Compound	Symmetry	Theory	Result
Cd$_3$S$_2$Te	Immm, No. 71	DFT-r2SCAN	conventional cell volume (12 atoms) 275.6 Å³
ordered Hf$_{0.2}$Zr$_{0.8}$N	R-3m, No. 166	PET-OMat-S (machine-learned potential)	conventional cell volume (hexagonal axes) 361.3 Å³; number of atoms in the cell 30; volume per atom 12.04 Å³
Ti$_2$Sn$_3$C$_5$	R3m, No. 160	PET-OMAD-S (machine-learned potential)	conventional cell volume (hexagonal axes) 436.9 Å³; number of formula units Z 3
Eu2CN2Cl2	C2/m	MACE-MPA-0 (machine-learned potential)	conventional cell volume (Z = 2) 289.3 Å³
MnPt$_6$Zn$_5$	Cmmm, No. 65	DFT-r2SCAN	conventional cell volume (Z = 2) 342.5 Å³
Na$_2$NiO$_2$	Cmc2$_1$, No. 36	AM05	conventional cell volume 237.7 Å³; number of formula units Z 4
CuMg$_2$ScTe$_4$	I-42m, No. 121	r2SCAN+rVV10	conventional cell volume 506.9 Å³; number of atoms in the cell 16; volume per atom 31.68 Å³
Hf$_2$RhNi	P4/mmm, No. 123	vdW-DF-cx	conventional cell volume (4 atoms) 65.25 Å³
Mo2Si2N5	P63/mmc	DFT-r2SCAN	conventional cell volume 186.8 Å³; number of formula units Z 2
Fe$_2$CoNiPt$_2$	Amm2, No. 38	DFT-PBEsol	conventional cell volume 149.6 Å³; number of formula units Z 2
La6Mg2FeCo	R3m	DFT-r2SCAN	conventional cell volume (hexagonal axes) 927.3 Å³; number of atoms in the cell 30
TbPrNi$_2$Zn	C2/m, No. 12	DFT-PBE	conventional cell volume 404.4 Å³; number of formula units Z 4
Ti3GeN2	P63/mmc	DFT-r2SCAN	conventional cell volume 139.2 Å³; number of formula units Z 2
Y$_2$PtTe	R3m, No. 160	HSE12	conventional cell volume (hexagonal axes, Z = 3) 327.5 Å³; volume per atom 27.29 Å³
ordered PdTe$_{0.5}$S$_{1.5}$	P2$_1$, No. 4	DFT-PBE	conventional cell volume (12 atoms) 228.3 Å³
AgIn2F7	R-3m	SevenNet-0 (machine-learned potential)	conventional cell volume (hexagonal axes) 420.4 Å³; number of formula units Z 3
VTaP$_2$	Pmc2$_1$, No. 26	DFT (LDA)	conventional cell volume 112.9 Å³; number of formula units Z 2; volume per atom 14.11 Å³
Rb$_2$CO$_3$	P2$_1$/c, No. 14	AM05	conventional cell volume (24 atoms) 454.6 Å³
RbPbScCl$_6$	P-31c, No. 163	r2SCAN+rVV10	conventional cell volume (18 atoms) 576.5 Å³
Ba$_3$Bi$_2$TeO$_9$	P-3c1, No. 165	BEEF-vdW	conventional cell volume 515.4 Å³; number of formula units Z 2
In$_2$GaAl$_3$P$_3$As$_3$	Cm, No. 8	PET-OMAD-S (machine-learned potential)	conventional cell volume (Z = 2) 556.5 Å³
β-PdZn	P4/mmm, No. 123	DFT-r2SCAN	conventional cell volume 27.84 Å³; number of atoms in the cell 2
Pt$_6$Cu$_5$Sn	Immm, No. 71	DFT-r2SCAN	conventional cell volume 338.4 Å³; number of formula units Z 2
K$_3$Hg$_2$PtO$_6$	C2/m, No. 12	DFT-r2SCAN	conventional cell volume (24 atoms) 359.8 Å³
Al$_6$BAs$_7$	R3m, No. 160	r2SCAN+D3(BJ)-ATM	conventional cell volume (hexagonal axes) 899.7 Å³; number of formula units Z 3
CdSe	P3$_2$21, No. 154	DFT-PBE	conventional cell volume 157.1 Å³; number of formula units Z 3
Sc2SiSe	R-3m	DFT-PBEsol	conventional cell volume (hexagonal axes) 237.2 Å³; number of formula units Z 3
Ge$_2$HfSi$_3$N$_8$	Pm, No. 6	PET-MAD-S 1.6+D3(BJ) (machine-learned potential)	conventional cell volume 166.9 Å³; number of atoms in the cell 14; volume per atom 11.92 Å³
La$_3$LuSe$_6$	Pnnm, No. 58	BLYP	conventional cell volume (40 atoms) 1170 Å³
moschelite (HgI)	I4/mmm	r2SCAN+D4	conventional cell volume (8 atoms) 290.3 Å³
AgInAt4	I-4	DFT-HSE06	conventional cell volume (12 atoms) 602.4 Å³; volume per atom 50.20 Å³
ScPdAs	F-43m, No. 216	DFT (LDA)	conventional cell volume (12 atoms) 215.8 Å³